Calculated properties

Sr₈Ir₄Co₃Pt [R3m, rhombohedral] by PBEsol+DMFT => Sommerfeld constant 158.35 mJ/(mol K²)
La₂NiPdGe₂ [P6̄m2, hexagonal] by r2SCAN => E_hull 34 meV atom⁻¹, energy of cohesion 4.92 eV/atom, DOS(EF) 1.05 per eV per atom, Sommerfeld constant without mass enhancement 14.88 mJ/(mol K²), crystallographic density Dx 7.31 g/cm3
NbNiSi [Pnma, orthorhombic] by r2SCAN => heat capacity at constant volume (50 K) 9.6 J/(mol K), heat capacity at constant volume (100 K) 32.4 J/(mol K), heat capacity at constant volume (200 K) 56.7 J/(mol K), heat capacity at constant volume (298 K) 65.4 J/(mol K), heat capacity at constant volume (600 K) 72.3 J/(mol K), heat capacity at constant volume (1000 K) 73.8 J/(mol K)
VMn2Ge [P4/mmm] by PBEsol+DMFT => Sommerfeld constant 18.116 mJ/(mol K²)
Ti₅Co₂ [C2/c, monoclinic] by r2SCAN => E_hull 108 meV atom⁻¹, energy of cohesion 4.82 eV/atom, DOS(EF) 0.48 per eV per atom, Sommerfeld constant without mass enhancement 7.98 mJ/(mol K²), crystallographic density Dx 5.56 g/cm3
zirconium magnesium oxide glass (Mg/(Zr+Mg) = 0.4) by r2SCAN+rVV10 (remark: a learned potential made the glass) => S_vib(300 K) 2.16 k_B per atom, zero-point energy (ZPE) 69.2 meV atom⁻¹
Na₂MnCr₂Se₆ [C2/m, monoclinic] by r2SCAN => 50 K vibrational entropy 35 J/(mol K), 100 K vibrational entropy 123 J/(mol K), 200 K vibrational entropy 271 J/(mol K), 298 K vibrational entropy 371 J/(mol K), 600 K vibrational entropy 557 J/(mol K), 1000 K vibrational entropy 695 J/(mol K)
SiAlON glass (19.8 at.% Si, 18.3 at.% Al, 52.1 at.% O and 9.9 at.% N) by r2SCAN+rVV10 (remark: a learned potential made the glass) => S_vib(300 K) 1.56 k_B per atom, zero-point energy (ZPE) 99.6 meV atom⁻¹
KAgF3 [Pnma] by r2SCAN => 50 K vibrational entropy 19.0 J/(mol K), 100 K vibrational entropy 58.5 J/(mol K), 200 K vibrational entropy 122.0 J/(mol K), 298 K vibrational entropy 166.0 J/(mol K), 600 K vibrational entropy 249.0 J/(mol K), 1000 K vibrational entropy 312.0 J/(mol K)
Fe4Ni [R-3m] by PBEsol+DMFT => Sommerfeld constant 103.10 mJ/(mol K²)
Ti₃RhPt₂ [P4/mmm, tetragonal] by r2SCAN => E_hull 35 meV atom⁻¹, energy of cohesion 6.05 eV/atom, DOS(EF) 0.75 per eV per atom, Sommerfeld constant without mass enhancement 10.62 mJ/(mol K²), crystallographic density Dx 11.62 g/cm3, formation energy per atom including spin-orbit coupling -0.900 eV/atom
MgPtF6 [R-3] by r2SCAN => 50 K vibrational entropy 13.6 J/(mol K), 100 K vibrational entropy 46.4 J/(mol K), 200 K vibrational entropy 116.0 J/(mol K), 298 K vibrational entropy 174.4 J/(mol K), 600 K vibrational entropy 296.8 J/(mol K), 1000 K vibrational entropy 395.2 J/(mol K)
FeZr₂S₄ [Cm, monoclinic] by r2SCAN => 50 K vibrational entropy 12.6 J/(mol K), 100 K vibrational entropy 50.4 J/(mol K), 200 K vibrational entropy 128.1 J/(mol K), 298 K vibrational entropy 186.9 J/(mol K), 600 K vibrational entropy 301.7 J/(mol K), 1000 K vibrational entropy 389.2 J/(mol K)
Cu₆CoSnS₈ [F4̄3m, cubic] by r2SCAN => E_hull 29 meV atom⁻¹, energy of cohesion 3.82 eV/atom, DOS(EF) 0.70 per eV per atom, Sommerfeld constant without mass enhancement 26.4 mJ/(mol K²), crystallographic density Dx 4.65 g/cm3, formation energy per atom including spin-orbit coupling -0.379 eV/atom
YAg3Cl7 [Cm] by r2SCAN+rVV10 => E_hull 66 meV atom⁻¹, energy of cohesion 3.43 eV/atom, DOS(EF) 0.42 per eV per atom, Sommerfeld constant without mass enhancement 10.8 mJ/(mol K²), crystallographic density Dx 3.96 g/cm3
Nb₃Zn₃N [Fd3̄m, cubic] by r2SCAN, harmonic => edge wavenumber ratio ν_high/ν_low for the first gap in the r2SCAN lattice vibration spectrum (1 in the absence of a gap) 1.99, phonon zero-point energy computed with the r2SCAN functional 41.9 meV atom⁻¹, phonon entropy at 298 K calculated with r2SCAN 198.1 J/(mol K)
MgPt2Al [P4/mmm] by r2SCAN => lowest q = 0 optical phonon frequency ν_opt (minus sign if imaginary) 86.06 1/cm, directionally averaged linear coefficient of thermal expansion (CTE) at 300 K 11.04 ppm/K, overall Grueneisen parameter (T = 300 K) 2.240, constant-pressure heat capacity at 300 K 94.28 J/(mol K), S_298.15 128.40 J/(mol K)
Zr5Ni [P4/mmm] by r2SCAN => E_hull 61 meV atom⁻¹, energy of cohesion 5.61 eV/atom, DOS(EF) 0.98 per eV per atom, Sommerfeld constant without mass enhancement 13.92 mJ/(mol K²), crystallographic density Dx 6.83 g/cm3
YPtSn₂ [Cmcm, orthorhombic] by r2SCAN => E_hull 148 meV atom⁻¹, energy of cohesion 4.82 eV/atom, DOS(EF) 0.30 per eV per atom, Sommerfeld constant without mass enhancement 2.88 mJ/(mol K²), crystallographic density Dx 9.15 g/cm3, formation energy per atom including spin-orbit coupling -0.725 eV/atom
MgGa₄Al [P6/mmm, hexagonal] by r2SCAN => E_hull 118 meV atom⁻¹, energy of cohesion 2.74 eV/atom, DOS(EF) 0.33 per eV per atom, Sommerfeld constant without mass enhancement 4.68 mJ/(mol K²), crystallographic density Dx 5.20 g/cm3
NdMg₁₂ [I4/mmm, tetragonal] by r2SCAN => E_hull 0.0 meV atom⁻¹, DOS(EF) 0.36 per eV per atom, Sommerfeld constant without mass enhancement 10.9 mJ/(mol K²), crystallographic density Dx 2.33 g/cm3
TlCuTeSe3 [Cmcm] by r2SCAN+rVV10 => E_hull 24 meV atom⁻¹, energy of cohesion 3.03 eV/atom, DOS(EF) 0.32 per eV per atom, Sommerfeld constant without mass enhancement 4.56 mJ/(mol K²), crystallographic density Dx 7.15 g/cm3, formation energy per atom including spin-orbit coupling -0.157 eV/atom
ZrIrPdGa [I4̄m2, tetragonal] by r2SCAN => E_hull 64 meV atom⁻¹, energy of cohesion 5.73 eV/atom, DOS(EF) 0.18 per eV per atom, Sommerfeld constant without mass enhancement 1.72 mJ/(mol K²), crystallographic density Dx 11.93 g/cm3, formation energy per atom including spin-orbit coupling -0.786 eV/atom
Ta₆NiPt [Pm3̄, cubic] by PBEsol+DMFT => Sommerfeld constant 15.088 mJ/(mol K²)